DFT results

Q: What does PET-MAD-S 1.6 (machine-learned potential) give for ordered Cd0.75Hg0.25Te (P-43m)?
A: The wavenumber of the lowest-lying optical phonon at the Brillouin zone centre (negative if imaginary) is 15.00 cm⁻¹, the directionally averaged lattice thermal conductivity κL at 300 K is 1.738 W/mK and the mean phonon thermal conductivity κph at 300 K, excluding phonon-isotope scattering is 1.746 W/mK.

Task: estimate the r²SCAN+rVV10 result for C24H16CuF6O4 (P-1).
Answer: convex hull distance ΔE_hull 259 meV/atom, energy of cohesion 5.19 eV atom⁻¹ and D_calc 1.84 g/cc